compound  symmetry  case  functional  remark  result
La2Ba3Ge2S4  R-3m  -  r2SCAN+rVV10  -  width of the photon-energy interval showing hyperbolic behaviour 0.00 eV; CIE 1976 a,b chroma 3; L* 55; colour coordinate a* 3; color coordinate b* 1; minimum plasma energy over polarizations 2.27 eV
AuAgBaGeS4  C2  T = 300 K  r2SCAN+rVV10  -  phonon thermal conductivity 0.94 W/(m·K); isotope-pure lattice thermal conductivity (LTC) 0.95 W/(m·K); κ_lat (grain size 100 nm) 0.70 W/(m·K); thermal diffusivity of the lattice 0.59 mm²/s; constant-volume heat capacity 1.59 MJ/(m³ K); anharmonic linewidth/frequency (heat-capacity-weighted, %) 4.5
Fe2Co  P-3m1  +2.4% biaxial strain in the (0001) plane  TM  -  total magnetic moment per atom 2.33 μB/atom
CsLuP2S6  P-1  -  r2SCAN+rVV10  -  E(VB) − E(VB−1) 0.07 eV
MnLaBaF7  P21/c  -  r2SCAN+U  -  computed minimum vertical gap between the valence and conduction bands 4.85 eV
glassy 43.9Bi2O3-44.6ZrO2-11.5BaO (mol%)  -  -  r2SCAN+rVV10  a learned potential made the glass; the cells have voids  mass density 7.13 g cm⁻³
Zn2SrTl2S4  C2/m  -  DFT (PBEsol)  -  softest optical mode frequency at q = 0 (negative if unstable) 21.87 cm^-1; mean high-frequency relative permittivity 6.772; directionally averaged long-wavelength refractive index 2.602
TaHfSi  Ima2  -  HSE06 hybrid DFT  -  V/N 17.2 Å³ per atom
AuRb5O2Se  P4/mmm  -  r2SCAN+rVV10  -  4p orbital population per Rb atom (occupied states) 6.0; Rb 4p-band center vs. VBM (occupied states) -11.38 eV; 5d orbital population per Au atom (occupied states) 9.4; Au 5d-band center vs. VBM (occupied states) -3.51 eV; 2p orbital population per O atom (occupied states) 5.3; O 2p-band center vs. VBM (occupied states) -1.91 eV
VZrHf2N4  Pmmm  -  MS1  -  computed band-gap energy 0.00 eV
ZnP2S6  C2/c  native S interstitial  HSE06 hybrid DFT  further charges may be stable  E(0/-) - E_VBM 2.40 eV; E_CBM - E(0/-) 0.64 eV; E(-/2-) - E_VBM 2.85 eV; E_CBM - E(-/2-) 0.20 eV
barium copper tin sulfide  P3121  K atom occupying a Ba lattice site  r2SCAN with HSE06 band edges  -  E(0/-) - E_VBM 0.07 eV; E_CBM - E(0/-) 1.53 eV
Pd2ZnAl8  C2/m  -  r2SCAN meta-GGA  -  V/N 15.8 Å³ per atom
IrV3Hf2  R-3m  -  r2SCAN meta-GGA  -  enthalpy of formation -0.52 eV per atom
ZnMg2O3  P-3m1  native Zn interstitial  HSE06 hybrid DFT  further charges may be stable  E(2+/+) - E_VBM 4.20 eV; E_CBM - E(2+/+) 0.77 eV
ordered Hg0.5Cd0.5Te  P3m1  Li atom occupying a Cd lattice site  HSE06 hybrid DFT  -  E(0/-) - E_VBM 0.04 eV; E_CBM - E(0/-) 0.57 eV